r2SCAN run on bismuth ferrite [Cm] finished: E_form = -1.5 eV per atom